Mg$_{2}$CdZnS$_{4}$ (I$\bar{4}$2m); LC-ωPBE; cell volume 350.5 Å³; number of formula units Z 2
YbPd$_{2}$Pt (P4/mmm); PBEsol (remark: doubtful: two programs disagree under PBEsol); conventional cell volume 63.38 Å³; number of formula units Z 1
PdZn$_{3}$ (I4/mmm); PET-MAD-S 1.6 (machine-learned potential); unit cell volume 222.6 Å³; number of formula units Z 4
WMoSTeSe2 (Pm); PET-OMAD-S+D3(BJ) (machine-learned potential); unit cell volume 232.5 Å³; number of formula units Z 2
Sr$_{3}$Ni$_{2}$O$_{5}$F$_{2}$ (I4/mmm); r2SCAN; unit-cell volume (24 atoms) 313.4 Å³
Rb$_{4}$TiSe$_{4}$ (P$\bar{4}$3m); LDA; unit cell volume 300.6 Å³; number of atoms in the cell 9
Rb$_{3}$CdH$_{5}$ (I4/mcm); r2SCAN; unit cell volume 769.0 Å³; number of formula units Z 4
SmMgSn (P4/nmm); r2SCAN; unit cell volume (Z = 2) 158.7 Å³